Calculated properties

We ran r2SCAN meta-GGA on a MnTiO3(120) slab (#62) and found that its surface formation energy is 1.1 J/m^2.
When MgTe (#63) is calculated with r²SCAN+rVV10 shifted to the HSE06 gap, the photon energy at which the direct absorption coefficient reaches 1 μm⁻¹ is 3.49 eV, the computed offset of the absorption onset above the band gap is 0.30 eV, the photon energy at which the direct absorption coefficient reaches 10 μm⁻¹ is 4.14 eV, the direct absorption coefficient at 589 nm is 0.00 per μm and the theoretical maximum power conversion efficiency of a 0.5 μm thick solar cell from direct absorption is 1.2 %.